Computed values

Crystal; Symmetry; Functional; Density of states at the Fermi level [per eV per atom]
Ni8AlB2; No. 12; r2SCAN; 0.59
YAuIn3; No. 107; r2SCAN; 0.23
Ni4IrCu3; P2/c; r2SCAN; 0.83
Mg2Pt5Ga; Pbam; r2SCAN; 0.38